Computed values

r2SCAN+rVV10 gives TlAuBr4 (space group C2/m, No. 12) (under biaxial strain of -2.25% in the (010) plane, other dimensions fixed) a lowest optical phonon at the zone centre (negative if imaginary) of 41.38 cm⁻¹.